Bi$_2$Se$_3$O$_{10}$ in C2/c, Sb-on-Bi substitution (Sb$_\text{Bi}$) / the study of a defect (r2SCAN, along one configuration coordinate) / full width at half-maximum (FWHM) of the defect-related PL band at 300 K: 0.72 eV / total Huang-Rhys (HR) factor of the defect centre: 19.7